DFT results

Calculations on Cs6Co4O11 [C2/m] with r²SCAN+U yield a ρ of 4.23 g cm⁻³ and a formation energy ΔEcp relative to the most competing phases of 64 meV per atom.